Computed values

Cu(111) on rock salt-type LiCl(110); r2SCAN+rVV10 (remark: this method failed a lab check: a work of adhesion's change between two substrates); work of separation 0.560 J/m²; work of adhesion (at most twice the metal's surface energy) 0.555 J/m²; contact angle 134 degrees
amorphous Zn48In39Sn13 oxide; r2SCAN+rVV10 (remark: a learned potential made the glass); electronic dielectric constant 4.47; static dielectric constant 15.4
NaCdIn2 intermetallic in Cmcm; r²SCAN; unscreened plasma energy of free electrons 4.65 eV; least unscreened plasma energy over polarisations 4.02 eV; lowest plasmon 9.99 eV; plasmonic quality −ε1/ε2 at 633 nm 0.39; sunlight absorbed by an opaque piece 33 %; daylight through a 10 nm film 16 %
NaIO3 in Pnma, (100) slab, t_film = 12.8 Å; GGA-PBEsol; surface electron affinity 3.5 eV
CaFe2O4-type Gd2BaO4, neutral O monovacancy; r²SCAN; change of the net moment by a vacancy 0.00 μB
CoNi2Ir8 in C2/m; r²SCAN; net moment 0.0 μB/atom
calcium palladium fluoride CaPdF4 in P2_1/c; r²SCAN; calculated least direct gap 2.13 eV
InAs0.9375P0.0625–In0.8125Al0.1875As0.6875P0.3125 heterointerface, strained to GaSb (001); HSE06+SOC; electron barrier from the first layer into the second 0.351 eV; hole barrier from the first layer into the second 0.076 eV; calculated first layer's gap 0.303 eV; calculated second layer's gap 0.731 eV
lead zirconium titanium oxide Pb5Zr3Ti2O15 in R3m; r²SCAN; largest electrons' part of the Pockels coefficient 1.59 pm/V
silver copper fluoride AgCuF4 in I4/mcm; r2SCAN+U; site moments (Ag) 0.51 μB; site moments (Cu) -0.69 μB; site moments (F) 0.04 μB
manganese indium titanium sulfide MnInTiS3 in Cmcm; r²SCAN; bulk over shear modulus 1.23; longitudinal sound speed 4.15 km/s; transverse sound speed 2.59 km/s; mean sound speed 2.85 km/s; Debye temperature 316 K; minimum lattice thermal conductivity 0.72 W/(m K)
C15 NbCr2 in Fd-3m; r²SCAN; energy of formation 0.2 eV/atom; vs observed: formation enthalpy -5 kcal/mol (298 K)